Computed values

We ran r²SCAN0 on wurtzite mercury telluride [P63mc, No. 186] and found that its unit cell volume (Z = 2) is 138.1 Å³.

We ran r2SCAN on tetragonal SnPbRu4Zr2 [P4/mmm, No. 123] and found that its unit-cell volume (8 atoms) is 135.7 Å³ and its volume per atom is 16.96 Å³.

When BeMg2Zn2SeTe4 [Cm] is calculated with r2SCAN, the volume of the unit cell (Z = 4) is 1121 Å³.

We ran rSCAN on cubic perovskite rubidium cadmium fluoride and found that its unit cell volume (5 atoms) is 85.27 Å³.